{"compound": "AgVO(AsO4)", "space_group": "P21/c, no. 14", "method": "r²SCAN+U", "ΔE to next VB (same spin) [eV]": 0.00}
{"compound": "AgCrTiSe4", "space_group": "Ima2", "method": "r2SCAN meta-GGA", "ΔE to next VB (same spin) [eV]": 0.01}